Simulation summary

According to r2SCAN+SOC, electrons in BaSr3Zr4O12 (Pm) has a 600 K Seebeck coefficient when doped to 1e+18 carriers per cubic centimeter of -638 μV K⁻¹, a 600 K Seebeck coefficient when doped to 1e+19 carriers per cubic centimeter of -441 μV K⁻¹, a 600 K Seebeck coefficient when doped to 1e+20 carriers per cubic centimeter of -257 μV K⁻¹ and a 600 K Seebeck coefficient when doped to 1e+21 carriers per cubic centimeter of -112 μV K⁻¹.
According to HSE06+SOC, electrons in Ca(OH)2 (P21/c) has a 600 K Seebeck coefficient when doped to 1e+18 carriers per cubic centimeter of -490 μV K⁻¹, a 600 K Seebeck coefficient when doped to 1e+19 carriers per cubic centimeter of -294 μV K⁻¹ and a 600 K Seebeck coefficient when doped to 1e+20 carriers per cubic centimeter of -121 μV K⁻¹.